DFT results

[r2SCAN + SOC] rock-salt RbI [Fm-3m], electrons: Seebeck coefficient at 300 K and a carrier concentration of 1e+18 cm⁻³ = -355 uV/K, Seebeck coefficient at 300 K and a carrier concentration of 1e+19 cm⁻³ = -170 uV/K, Seebeck coefficient at 300 K and a carrier concentration of 1e+20 cm⁻³ = -49 uV/K
[r2SCAN + SOC] ScSeS [P-1], conduction electrons (remark: The undoped crystal's own electrons and holes change the coefficient by 10 μV/K or more up to 10¹⁸ per cm³ at 900 K, and the second set's often at heavier doping and lower temperature too. Those values hang on the gap, and on giving electrons and holes the same relaxation time. r2SCAN usually makes a gap too narrow. HSE06 gives these bands a gap of 1.94 eV): Seebeck coefficient at 300 K and a carrier concentration of 1e+18 cm⁻³ = -634 uV/K, Seebeck coefficient at 300 K and a carrier concentration of 1e+19 cm⁻³ = -437 uV/K, Seebeck coefficient at 300 K and a carrier concentration of 1e+20 cm⁻³ = -247 uV/K, Seebeck coefficient at 300 K and a carrier concentration of 1e+21 cm⁻³ = -72 uV/K
[HSE06 + SOC] La₄Zr₃O₁₂ [P-1], conduction electrons: Seebeck coefficient at 300 K and a carrier concentration of 1e+18 cm⁻³ = -610 uV/K, Seebeck coefficient at 300 K and a carrier concentration of 1e+19 cm⁻³ = -412 uV/K, Seebeck coefficient at 300 K and a carrier concentration of 1e+20 cm⁻³ = -217 uV/K, Seebeck coefficient at 300 K and a carrier concentration of 1e+21 cm⁻³ = -58 uV/K
[HSE06 + SOC] BiGa₂OF₇ [Imm2], conduction electrons: Seebeck coefficient at 300 K and a carrier concentration of 1e+18 cm⁻³ = -668 uV/K, Seebeck coefficient at 300 K and a carrier concentration of 1e+19 cm⁻³ = -470 uV/K, Seebeck coefficient at 300 K and a carrier concentration of 1e+20 cm⁻³ = -278 uV/K, Seebeck coefficient at 300 K and a carrier concentration of 1e+21 cm⁻³ = -110 uV/K
[r2SCAN + SOC] α-PbO2-type tin(IV) oxide, holes: Seebeck coefficient at 300 K and a carrier concentration of 1e+18 cm⁻³ = 811 uV/K, Seebeck coefficient at 300 K and a carrier concentration of 1e+19 cm⁻³ = 612 uV/K, Seebeck coefficient at 300 K and a carrier concentration of 1e+20 cm⁻³ = 416 uV/K, Seebeck coefficient at 300 K and a carrier concentration of 1e+21 cm⁻³ = 236 uV/K
[HSE06 + SOC] TaO(PO₄) (tantalum oxide phosphate) [Pnma], holes: Seebeck coefficient at 300 K and a carrier concentration of 1e+18 cm⁻³ = 703 uV/K, Seebeck coefficient at 300 K and a carrier concentration of 1e+19 cm⁻³ = 504 uV/K, Seebeck coefficient at 300 K and a carrier concentration of 1e+20 cm⁻³ = 306 uV/K, Seebeck coefficient at 300 K and a carrier concentration of 1e+21 cm⁻³ = 108 uV/K
[HSE06 + SOC] AgRhS₂ [R-3m], conduction electrons: Seebeck coefficient at 300 K and a carrier concentration of 1e+18 cm⁻³ = -508 uV/K, Seebeck coefficient at 300 K and a carrier concentration of 1e+19 cm⁻³ = -312 uV/K, Seebeck coefficient at 300 K and a carrier concentration of 1e+20 cm⁻³ = -135 uV/K, Seebeck coefficient at 300 K and a carrier concentration of 1e+21 cm⁻³ = -37 uV/K
[r2SCAN + SOC] RbPO3 [P21/c], holes (remark: The holes are so heavy that they may hop rather than move in bands, which the calculation assumes): Seebeck coefficient at 300 K and a carrier concentration of 1e+18 cm⁻³ = 756 uV/K, Seebeck coefficient at 300 K and a carrier concentration of 1e+19 cm⁻³ = 558 uV/K, Seebeck coefficient at 300 K and a carrier concentration of 1e+20 cm⁻³ = 360 uV/K, Seebeck coefficient at 300 K and a carrier concentration of 1e+21 cm⁻³ = 165 uV/K
[HSE06 + SOC] SrCaMgSbP [Cmc21], electrons: Seebeck coefficient at 300 K and a carrier concentration of 1e+18 cm⁻³ = -397 uV/K, Seebeck coefficient at 300 K and a carrier concentration of 1e+19 cm⁻³ = -206 uV/K, Seebeck coefficient at 300 K and a carrier concentration of 1e+20 cm⁻³ = -66 uV/K, Seebeck coefficient at 300 K and a carrier concentration of 1e+21 cm⁻³ = -22 uV/K
[HSE06 + SOC] YSc₃S₆ [P2₁/m], conduction electrons: Seebeck coefficient at 300 K and a carrier concentration of 1e+18 cm⁻³ = -470 uV/K, Seebeck coefficient at 300 K and a carrier concentration of 1e+19 cm⁻³ = -275 uV/K, Seebeck coefficient at 300 K and a carrier concentration of 1e+20 cm⁻³ = -106 uV/K, Seebeck coefficient at 300 K and a carrier concentration of 1e+21 cm⁻³ = -15 uV/K
[r2SCAN + SOC] CsKNa₂Li₁₂Si₄O₁₆ [I4/m], conduction electrons: Seebeck coefficient at 300 K and a carrier concentration of 1e+18 cm⁻³ = -415 uV/K, Seebeck coefficient at 300 K and a carrier concentration of 1e+19 cm⁻³ = -223 uV/K, Seebeck coefficient at 300 K and a carrier concentration of 1e+20 cm⁻³ = -74 uV/K
[HSE06 + SOC] Tl₂SnF₆ [P-3m1], conduction electrons: Seebeck coefficient at 300 K and a carrier concentration of 1e+18 cm⁻³ = -483 uV/K, Seebeck coefficient at 300 K and a carrier concentration of 1e+19 cm⁻³ = -288 uV/K, Seebeck coefficient at 300 K and a carrier concentration of 1e+20 cm⁻³ = -116 uV/K, Seebeck coefficient at 300 K and a carrier concentration of 1e+21 cm⁻³ = -30 uV/K
[HSE06 + SOC] Cd₅TeSe₄ [P3m1], holes: Seebeck coefficient at 300 K and a carrier concentration of 1e+18 cm⁻³ = 332 uV/K, Seebeck coefficient at 300 K and a carrier concentration of 1e+19 cm⁻³ = 142 uV/K, Seebeck coefficient at 300 K and a carrier concentration of 1e+20 cm⁻³ = 43 uV/K
[r2SCAN + SOC] SrY₂O₄ (strontium yttrate) [Cmcm], conduction electrons: Seebeck coefficient at 300 K and a carrier concentration of 1e+18 cm⁻³ = -463 uV/K, Seebeck coefficient at 300 K and a carrier concentration of 1e+19 cm⁻³ = -269 uV/K, Seebeck coefficient at 300 K and a carrier concentration of 1e+20 cm⁻³ = -103 uV/K, Seebeck coefficient at 300 K and a carrier concentration of 1e+21 cm⁻³ = -25 uV/K
[r2SCAN + SOC] MgHgO₂ [C2/c], conduction electrons: Seebeck coefficient at 300 K and a carrier concentration of 1e+18 cm⁻³ = -427 uV/K, Seebeck coefficient at 300 K and a carrier concentration of 1e+19 cm⁻³ = -235 uV/K, Seebeck coefficient at 300 K and a carrier concentration of 1e+20 cm⁻³ = -85 uV/K, Seebeck coefficient at 300 K and a carrier concentration of 1e+21 cm⁻³ = -39 uV/K
[r2SCAN + SOC] Ba(OCN)I [Pnma], holes: Seebeck coefficient at 300 K and a carrier concentration of 1e+18 cm⁻³ = 632 uV/K, Seebeck coefficient at 300 K and a carrier concentration of 1e+19 cm⁻³ = 434 uV/K, Seebeck coefficient at 300 K and a carrier concentration of 1e+20 cm⁻³ = 242 uV/K, Seebeck coefficient at 300 K and a carrier concentration of 1e+21 cm⁻³ = 66 uV/K
[r2SCAN + SOC] In₆TeO₁₂ [R-3], conduction electrons: Seebeck coefficient at 300 K and a carrier concentration of 1e+18 cm⁻³ = -296 uV/K, Seebeck coefficient at 300 K and a carrier concentration of 1e+19 cm⁻³ = -122 uV/K, Seebeck coefficient at 300 K and a carrier concentration of 1e+20 cm⁻³ = -32 uV/K
[r2SCAN + SOC] Bi₂SeS₂ [Immm], conduction electrons (remark: The undoped crystal's own electrons and holes change the coefficient by 10 μV/K or more up to 10¹⁹ per cm³ at 600 K and up to 10¹⁹ at 900 K, and the second set's often at heavier doping and lower temperature too. Those values hang on the gap, and on giving electrons and holes the same relaxation time. r2SCAN usually makes a gap too narrow. HSE06 gives these bands a gap of 0.41 eV): Seebeck coefficient at 300 K and a carrier concentration of 1e+18 cm⁻³ = -400 uV/K, Seebeck coefficient at 300 K and a carrier concentration of 1e+19 cm⁻³ = -219 uV/K, Seebeck coefficient at 300 K and a carrier concentration of 1e+20 cm⁻³ = -93 uV/K, Seebeck coefficient at 300 K and a carrier concentration of 1e+21 cm⁻³ = -29 uV/K
[r2SCAN + SOC] YAg2ScO4 [P-3m1], holes: Seebeck coefficient at 300 K and a carrier concentration of 1e+18 cm⁻³ = 753 uV/K, Seebeck coefficient at 300 K and a carrier concentration of 1e+19 cm⁻³ = 555 uV/K, Seebeck coefficient at 300 K and a carrier concentration of 1e+20 cm⁻³ = 358 uV/K, Seebeck coefficient at 300 K and a carrier concentration of 1e+21 cm⁻³ = 171 uV/K
[HSE06 + SOC] Sc₃InS₆ [R3], holes: Seebeck coefficient at 300 K and a carrier concentration of 1e+18 cm⁻³ = 480 uV/K, Seebeck coefficient at 300 K and a carrier concentration of 1e+19 cm⁻³ = 291 uV/K, Seebeck coefficient at 300 K and a carrier concentration of 1e+20 cm⁻³ = 148 uV/K, Seebeck coefficient at 300 K and a carrier concentration of 1e+21 cm⁻³ = 73 uV/K
[r2SCAN + SOC] SmCuP₂ [I4/mmm], holes (remark: The undoped crystal's own electrons and holes change the coefficient by 10 μV/K or more up to 10²¹ per cm³ at 300 K, up to 10²¹ at 600 K and up to 10²¹ at 900 K, and the second set's often at heavier doping and lower temperature too. Those values, of which some even have their sign reversed, hang on the overlap, and on giving electrons and holes the same relaxation time. r2SCAN can close a real gap. In the DFT code and without spin-orbit coupling, HSE06 gives these bands no gap): Seebeck coefficient at 300 K and a carrier concentration of 1e+18 cm⁻³ = -1 uV/K, Seebeck coefficient at 300 K and a carrier concentration of 1e+19 cm⁻³ = -1 uV/K, Seebeck coefficient at 300 K and a carrier concentration of 1e+20 cm⁻³ = -1 uV/K, Seebeck coefficient at 300 K and a carrier concentration of 1e+21 cm⁻³ = -11 uV/K
[r2SCAN + SOC] Ga₅As₂PS₃ [Pmm2], holes: Seebeck coefficient at 300 K and a carrier concentration of 1e+18 cm⁻³ = 488 uV/K, Seebeck coefficient at 300 K and a carrier concentration of 1e+19 cm⁻³ = 292 uV/K, Seebeck coefficient at 300 K and a carrier concentration of 1e+20 cm⁻³ = 128 uV/K, Seebeck coefficient at 300 K and a carrier concentration of 1e+21 cm⁻³ = 51 uV/K
[r2SCAN + SOC] BiMgO(AsO₄) [P-1], holes: Seebeck coefficient at 300 K and a carrier concentration of 1e+18 cm⁻³ = 637 uV/K, Seebeck coefficient at 300 K and a carrier concentration of 1e+19 cm⁻³ = 439 uV/K, Seebeck coefficient at 300 K and a carrier concentration of 1e+20 cm⁻³ = 247 uV/K, Seebeck coefficient at 300 K and a carrier concentration of 1e+21 cm⁻³ = 92 uV/K
[HSE06 + SOC] SrNb₈O₁₄ [Pbam], holes: Seebeck coefficient at 300 K and a carrier concentration of 1e+18 cm⁻³ = 747 uV/K, Seebeck coefficient at 300 K and a carrier concentration of 1e+19 cm⁻³ = 549 uV/K, Seebeck coefficient at 300 K and a carrier concentration of 1e+20 cm⁻³ = 351 uV/K, Seebeck coefficient at 300 K and a carrier concentration of 1e+21 cm⁻³ = 156 uV/K
[HSE06 + SOC] BaMg₃TiN₄ [Cm], holes: Seebeck coefficient at 300 K and a carrier concentration of 1e+18 cm⁻³ = 599 uV/K, Seebeck coefficient at 300 K and a carrier concentration of 1e+19 cm⁻³ = 402 uV/K, Seebeck coefficient at 300 K and a carrier concentration of 1e+20 cm⁻³ = 214 uV/K, Seebeck coefficient at 300 K and a carrier concentration of 1e+21 cm⁻³ = 86 uV/K
[r2SCAN + SOC] Cs₂KAl₃F₁₂ [R-3m], conduction electrons: Seebeck coefficient at 300 K and a carrier concentration of 1e+18 cm⁻³ = -404 uV/K, Seebeck coefficient at 300 K and a carrier concentration of 1e+19 cm⁻³ = -213 uV/K, Seebeck coefficient at 300 K and a carrier concentration of 1e+20 cm⁻³ = -68 uV/K
[HSE06 + SOC] Sr4HfTi3O12 [Cmmm], holes: Seebeck coefficient at 300 K and a carrier concentration of 1e+18 cm⁻³ = 717 uV/K, Seebeck coefficient at 300 K and a carrier concentration of 1e+19 cm⁻³ = 519 uV/K, Seebeck coefficient at 300 K and a carrier concentration of 1e+20 cm⁻³ = 323 uV/K, Seebeck coefficient at 300 K and a carrier concentration of 1e+21 cm⁻³ = 144 uV/K
[r2SCAN + SOC] perovskite zinc metagermanate [Pnma], conduction electrons: Seebeck coefficient at 300 K and a carrier concentration of 1e+18 cm⁻³ = -319 uV/K, Seebeck coefficient at 300 K and a carrier concentration of 1e+19 cm⁻³ = -140 uV/K, Seebeck coefficient at 300 K and a carrier concentration of 1e+20 cm⁻³ = -37 uV/K
[HSE06 + SOC] K2BaMo2O8 [R-3m], electrons: Seebeck coefficient at 300 K and a carrier concentration of 1e+18 cm⁻³ = -706 uV/K, Seebeck coefficient at 300 K and a carrier concentration of 1e+19 cm⁻³ = -508 uV/K, Seebeck coefficient at 300 K and a carrier concentration of 1e+20 cm⁻³ = -312 uV/K, Seebeck coefficient at 300 K and a carrier concentration of 1e+21 cm⁻³ = -127 uV/K
[HSE06 + SOC] Cd2V2O7 [C2/m], holes: Seebeck coefficient at 300 K and a carrier concentration of 1e+18 cm⁻³ = 634 uV/K, Seebeck coefficient at 300 K and a carrier concentration of 1e+19 cm⁻³ = 437 uV/K, Seebeck coefficient at 300 K and a carrier concentration of 1e+20 cm⁻³ = 245 uV/K, Seebeck coefficient at 300 K and a carrier concentration of 1e+21 cm⁻³ = 101 uV/K
[r2SCAN + SOC] Ba₃CaGe₂O₆ [P-3m1], conduction electrons: Seebeck coefficient at 300 K and a carrier concentration of 1e+18 cm⁻³ = -600 uV/K, Seebeck coefficient at 300 K and a carrier concentration of 1e+19 cm⁻³ = -403 uV/K, Seebeck coefficient at 300 K and a carrier concentration of 1e+20 cm⁻³ = -220 uV/K, Seebeck coefficient at 300 K and a carrier concentration of 1e+21 cm⁻³ = -84 uV/K
[r2SCAN + SOC] Ag₂HgSiO₄ [Fmm2], conduction electrons (remark: The undoped crystal's own electrons and holes change the coefficient by 10 μV/K or more up to 10¹⁹ per cm³ at 300 K, up to 10¹⁹ at 600 K and up to 10²⁰ at 900 K, and the second set's often at heavier doping and lower temperature too. Those values hang on the gap, and on giving electrons and holes the same relaxation time. r2SCAN usually makes a gap too narrow. HSE06 gives these bands a gap of 1.09 eV): Seebeck coefficient at 300 K and a carrier concentration of 1e+18 cm⁻³ = -94 uV/K, Seebeck coefficient at 300 K and a carrier concentration of 1e+19 cm⁻³ = -114 uV/K, Seebeck coefficient at 300 K and a carrier concentration of 1e+20 cm⁻³ = -48 uV/K